First-principles data

| Compound | Symmetry | Functional | Result |
|---|---|---|---|
| tetragonal HgMnV2O6 | I4/mmm | r2SCAN+U | cell volume 1022 Å³; number of atoms in the cell 40 |
| Fe(HSO4)(SO4) | P1 | r2SCAN+U+rVV10 | cell volume (12 atoms) 144.7 Å³ |